Ba2Ag2AsP (space group P-6m2) was studied in r2SCAN+rVV10 and r2SCAN, where its largest longitudinal e equals 0.04 C/m², its largest longitudinal d equals 0.5 pC/N, its largest shear d equals 1.0 pC/N, its size of hydrostatic d equals 0.0 pC/N, its largest longitudinal g equals 2.6 mV m/N and its largest thickness coupling k2 equals 0.0 %. Within r²SCAN, Ca₄AsNSe (space group I4mm) is found to have a largest longitudinal e of 0.79 C/m², a largest longitudinal d of 9.1 pC/N, a largest shear d of 9.5 pC/N, a size of hydrostatic d of 0.7 pC/N, a largest longitudinal g of 64.3 mV m/N and a largest thickness coupling k2 of 3.9 %. SrCoAsO₅H (space group P2₁2₁2₁) was studied in r2SCAN+U and HSE06, where its largest longitudinal e equals 0.08 C/m², its largest longitudinal d equals 0.9 pC/N, its largest shear d equals 2.5 pC/N, its size of hydrostatic d equals 0.0 pC/N, its largest longitudinal g equals 11.7 mV m/N and its largest thickness coupling k2 equals 0.1 %. Within r2SCAN+rVV10 and r2SCAN, TiGeTe₄ (space group Cmc2₁) is found to have a largest longitudinal e of 0.34 C/m², a largest longitudinal d of 8.5 pC/N, a largest shear d of 13.4 pC/N, a size of hydrostatic d of 7.2 pC/N, a largest longitudinal g of 58.7 mV m/N and a largest thickness coupling k2 of 1.7 %. Within r2SCAN+rVV10 and r2SCAN, SnAu₂SrS₄ (space group I222) is found to have a largest longitudinal e of 0.49 C/m², a size of hydrostatic d of 0.0 pC/N, a largest thickness coupling k2 of 4.6 %, a largest clamped film e31f of 1.13 C/m² and a largest harvesting figure of 7.8 GPa. Within r²SCAN, Zn₅TeSe₄ (space group I-4m2) is found to have a largest longitudinal e of 0.04 C/m², a largest longitudinal d of 0.4 pC/N, a largest shear d of 0.9 pC/N, a size of hydrostatic d of 0.0 pC/N, a largest longitudinal g of 5.2 mV m/N and a largest thickness coupling k2 of 0.0 %. VK₃O₄ (space group I-42m) was studied in r²SCAN, where its largest longitudinal e equals 0.49 C/m², its largest longitudinal d equals 25.5 pC/N, its largest shear d equals 60.8 pC/N, its size of hydrostatic d equals 0.0 pC/N, its largest longitudinal g equals 356 mV m/N and its largest thickness coupling k2 equals 8.3 %. Na₂CoH₂P₂O₆ (space group P2₁2₁2₁) was studied in r2SCAN+U and HSE06, where its largest longitudinal e equals 0.04 C/m², its largest longitudinal d equals 0.8 pC/N, its largest shear d equals 2.1 pC/N, its size of hydrostatic d equals 0.0 pC/N, its largest longitudinal g equals 12.6 mV m/N and its largest thickness coupling k2 equals 0.0 %. chalcopyrite SnMgAs₂ was studied in r2SCAN+rVV10 and r2SCAN, where its largest longitudinal e equals 0.08 C/m², its largest longitudinal d equals 1.2 pC/N, its largest shear d equals 2.4 pC/N, its size of hydrostatic d equals 0.0 pC/N, its largest longitudinal g equals 11.7 mV m/N and its largest thickness coupling k2 equals 0.1 %. 3R beta-CuSCN (space group R3m) was studied in r²SCAN, where its largest longitudinal e equals 0.07 C/m², its largest longitudinal d equals 2.5 pC/N, its largest shear d equals 5.2 pC/N, its size of hydrostatic d equals 1.0 pC/N, its largest longitudinal g equals 57.3 mV m/N and its largest thickness coupling k2 equals 0.1 %. Within r²SCAN, BaH₂TeO₂F₄ (space group Pmn2₁) is found to have a largest longitudinal e of 0.30 C/m², a largest longitudinal d of 11.4 pC/N, a largest shear d of 24.8 pC/N, a size of hydrostatic d of 2.5 pC/N, a largest longitudinal g of 104 mV m/N and a largest thickness coupling k2 of 1.5 %.